{"compound": "B2 C1 S1", "space_group": "No. 122", "method": "MACE-MPA-0 (machine-learned potential)", "volume of the conventional unit cell [Å³]": 148.0, "number of formula units Z": 4}
{"compound": "Br4 In1 Li1 Mn1", "space_group": "No. 11", "method": "r2SCAN+U+rVV10", "volume of the conventional unit cell [Å³]": 407.8, "number of atoms in the cell": 14, "volume per atom [Å³]": 29.13}
{"compound": "Ba1 O16 Pb7 Si4", "space_group": "No. 6", "method": "r2SCAN", "unit cell volume [Å³]": 435.9, "number of atoms in the cell": 28}
{"compound": "Ag1 S4 Sn2 Y1", "space_group": "No. 10", "method": "HSE06", "volume of the conventional unit cell [Å³]": 185.0, "number of atoms in the cell": 8}
{"compound": "Ca1 H2", "space_group": "No. 225", "method": "PBEsol", "unit cell volume [Å³]": 154.8, "number of atoms in the cell": 12, "volume per atom [Å³]": 12.90}
{"compound": "Al1 Mn1 Nb1", "space_group": "No. 189", "method": "r2SCAN", "volume of the unit cell (Z = 3) [Å³]": 143.0}
{"compound": "In3AlAs3Sb", "space_group": "Pmm2", "method": "HSE06", "cell volume V [Å³]": 227.2, "number of formula units Z": 1}
{"compound": "LiNbO3-type LiTaO3", "method": "PET-OMat-S (machine-learned potential)", "cell volume (hexagonal axes) [Å³]": 324.7, "number of atoms in the cell": 30}
{"compound": "Cs2 In1 P1", "space_group": "No. 38", "method": "PBEsol+D3(BJ)", "volume of the conventional unit cell (8 atoms) [Å³]": 298.5}
{"compound": "NiB", "space_group": "P63/mmc", "method": "PBE", "cell volume (Z = 2) [Å³]": 34.41, "volume per atom [Å³]": 8.601}
{"compound": "Ti2SiC MAX phase", "method": "r2SCAN", "cell volume (8 atoms) [Å³]": 102.9}
{"compound": "Ga1 Mn4 Pb4 Zn3", "space_group": "No. 38", "method": "r2SCAN", "remark": "not the ground state", "unit-cell volume [Å³]": 481.3, "number of atoms in the cell": 24}
{"compound": "WRe2S2Se4", "space_group": "Cm", "method": "rev-vdW-DF2", "volume of the conventional unit cell (Z = 2) [Å³]": 355.4}
{"compound": "As3 Mo2", "space_group": "No. 12", "method": "HSE06", "unit-cell volume [Å³]": 341.0, "number of formula units Z": 4}
{"compound": "Pd2AgAuSb8", "space_group": "I4/mmm", "method": "SevenNet-l3i5 (machine-learned potential)", "cell volume [Å³]": 611.5, "number of formula units Z": 2, "volume per atom [Å³]": 25.48}
{"compound": "Au2 Cs2 Te4 Zr1", "space_group": "No. 21", "method": "r2SCAN+rVV10", "volume of the conventional unit cell [Å³]": 628.9, "number of formula units Z": 2, "volume per atom [Å³]": 34.94}